We ran r2SCAN with HSE06 band edges on antisite Mg on the Ca sublattice (MgCa) in Ca3MgO4 (space group Cmmm) (Wyckoff 4f, x = 0.25, y = 0.25, z = 0.5, most favourable chemical potentials for this defect) and found that its formation energy with Fermi level at valence band top (charge 0) is 0.16 eV.